Computed values

When NbO₂I in Pnma (evaluated at temperature T = 300 K) is calculated with r2SCAN+rVV10, the median v_g of heat-carrying phonons along the κ_max direction is 2.3 km s⁻¹ and the median τ of heat-carrying phonons along the κ_max direction is 14 ps.
We ran r2SCAN+U on Ba2NiRuO6 in Fm-3m and found that its highest ν_NQR(O) is 1.43 MHz.
We ran r2SCAN with HSE06 band edges on the point defect Vac(O) in double perovskite Sr₂InNbO₆ in P2₁/c (Wyckoff position 4e at (0.26, 0.73, 0.46)) and found that its (−1/−2) level relative to the valence band maximum is 5.24 eV.
We ran r²SCAN on amorphous Co55Nb20Si15Hf10 (remark: a learned potential made the glass) and found that its mass per unit volume is 9.15 g/cm^3.
We ran HSE06 + spin-orbit coupling on holes in CaMgSi in Pnma and found that its thermopower at 300 K for a doping level of 1e+18 cm⁻³ is 366 uV/K, its thermopower at 300 K for a doping level of 1e+19 cm⁻³ is 182 uV/K, its thermopower at 300 K for a doping level of 1e+20 cm⁻³ is 78 uV/K and its thermopower at 300 K for a doping level of 1e+21 cm⁻³ is 37 uV/K.
We ran r²SCAN on rhodium germanide (Rh₂Ge) in P-62m and found that its electronic DOS in a window of about ±0.2 eV centered on the Fermi energy is 0.812 states/eV per atom.
When C₆H₁₃CdNO₉ in P2₁ is calculated with r2SCAN+rVV10, the NN H–O separation is 0.98 angstrom, the NN N–H separation is 1.02 angstrom, the NN H–C separation is 1.09 angstrom, the NN C–O separation is 1.25 angstrom and the NN Cd–O separation is 2.27 angstrom.
We ran HSE06 on strontium magnesium oxide (SrMg₂O₃) in Immm and found that its calculated energy gap is 5.0 eV.